Calculated properties

InGa4P4As [R3m] by r2SCAN+rVV10 -> volume of the conventional unit cell (hexagonal axes, 30 atoms) 648.2 Å³, volume per atom 21.61 Å³
In4As2NP [Cm] by GGA-PBEsol -> volume of the conventional unit cell 381.2 Å³, number of atoms in the cell 16